{"compound": "monoclinic TiCl3 (titanium trichloride)", "space_group": "C2/c", "method": "HSE06", "calculated smallest direct band-gap energy Eg,dir [eV]": 2.66}